Simulation summary

formula & theory & remark & result \\
\hline
tetragonal Mn$_2$Au(001)/cubic CdTe(100) interface & r²SCAN+rVV10 & this method failed a lab check: work of separation & work of separation 1.55 J/m² \\
cubic Ca(100)/tetragonal WO$_3$(001) interface & r²SCAN+rVV10 & this method failed a lab check: work of separation & work of separation 4.06 J/m² \\
hexagonal C(0001)/rhombohedral NaInSe$_2$(10$\bar{1}$4) interface & r²SCAN+rVV10 & this method failed a lab check: work of separation & work of separation 0.278 J/m² \\
P63/mmc Ru(0001) on P63/mmc Ta2GaC(0001) & r²SCAN+rVV10 & - & work of separation 6.12 J/m²; shortest distance across 2.53 Å; contact potential 0.08 eV \\
F-43m BeTe(110) on Fd-3m Ge(110) & r²SCAN+rVV10 & - & work of separation 1.60 J/m²; shortest distance across 2.24 Å; interface dipole -0.406 eV \\
hexagonal PtSb(10$\bar{1}$0)/trigonal MgI$_2$(0001) interface & r²SCAN+rVV10 & this method failed a lab check: work of separation & work of separation 0.22 J/m² \\
orthorhombic FeAl$_3$Si$_2$(001)/cubic CuI(100) interface & r²SCAN+rVV10 & this method failed a lab check: work of separation & work of separation 1.27 J/m² \\
P63/mmc RhTe(10-10) on Pmmn Cu3Al(100) & r²SCAN+rVV10 & - & work of separation 1.53 J/m²; shortest distance across 2.43 Å; contact potential -0.115 eV \\
Hf(0001) on YF3(111) (β-YF3 structure) & r²SCAN+rVV10 & this method failed a lab check: a work of adhesion's change between two substrates & work of separation 1.28 J/m²; work of adhesion (at most twice the metal's surface energy) 1.28 J/m²; contact angle 114 degrees \\
tetragonal TiAl$_3$(112)/monoclinic HfO$_2$(10$\bar{1}$) interface & r²SCAN+rVV10 & this method failed a lab check: work of separation & work of separation 1.32 J/m² \\
Ir(111) on NiSi(111) (MnP structure) & r²SCAN+rVV10 & this method failed its lab check & work of separation 4.41 J/m²; work of adhesion (at most twice the metal's surface energy) 4.41 J/m²; contact angle 59 degrees \\
P-4m2 CdZnTe2(100) [zincblende (110)] on P21/c Ba2TiO4(10-1) & r²SCAN+rVV10 & - & work of separation 0.759 J/m²; shortest distance across 1.91 Å; interface dipole 1.80 eV \\
I41/a BaMoO4(001) on Fm-3m MnSe(100) & r²SCAN+rVV10 & - & work of separation 0.814 J/m²; shortest distance across 2.21 Å; interface dipole -1.11 eV \\
hexagonal MoP(10$\bar{1}$1)/monoclinic As$_2$Se$_3$(010) interface & r²SCAN+rVV10 & this method failed a lab check: work of separation & work of separation 1.20 J/m² \\
hexagonal Ti$_2$AlN(0001)/rhombohedral As(0001) interface & r²SCAN+rVV10 & - & work of separation 2.37 J/m²; shortest distance across 2.43 Å; contact potential 0.538 eV \\
cubic GaSb(110)/tetragonal Cu$_2$ZnGeSe$_4$(101) interface & r²SCAN+rVV10 & - & work of separation 0.77 J/m²; shortest distance across 2.46 Å; interface dipole -0.44 eV \\
rhombohedral PtCoO$_2$(01$\bar{1}$2)/cubic BaNbO$_3$(110) interface & r²SCAN+rVV10 & - & work of separation 1.55 J/m²; shortest distance across 1.86 Å; contact potential 1.93 eV \\
trigonal SrMg$_2$Sb$_2$(10$\bar{1}$1)/orthorhombic ScAlN$_2$(100) [wurtzite (11-20)] interface & r²SCAN+rVV10 & - & work of separation 1.05 J/m²; shortest distance across 2.04 Å; interface dipole 0.789 eV \\
Fd-3m PrMg2(111) on Fm-3m HfO2(111) & r²SCAN+rVV10 & this method failed a lab check: work of separation & work of separation 1.28 J/m² \\
cubic SrF$_2$(111)/rhombohedral Ba$_2$NF(0001) interface & r²SCAN+rVV10 & - & work of separation 0.725 J/m²; shortest distance across 2.39 Å; interface dipole -0.137 eV \\
hexagonal Mg(0001)/monoclinic La$_2$Si$_2$O$_7$(011) interface & r²SCAN+rVV10 & this method failed a lab check: work of separation & work of separation 0.665 J/m² \\
cubic Al(111)/hexagonal AlB$_2$(10$\bar{1}$1) interface, coincidence cell 2 & r²SCAN+rVV10 & - & work of separation 1.70 J/m²; shortest distance across 2.18 Å; contact potential -0.353 eV \\
P63/mmc MoTe2(0001) on P-3m1 MgCl2(0001) & r²SCAN+rVV10 & - & work of separation 0.238 J/m²; shortest distance across 3.97 Å; interface dipole 0.181 eV \\
cubic NiSi$_2$(110)/tetragonal Zr$_3$Ge(100) interface & r²SCAN+rVV10 & - & work of separation 3.43 J/m²; shortest distance across 2.60 Å; contact potential 1.21 eV \\